Q: What does SevenNet-0 (machine-learned potential) give for AlAs5Ga2In2 in R3m, no. 160?
A: The conventional cell volume (hexagonal axes, 30 atoms) is 781.7 Å³.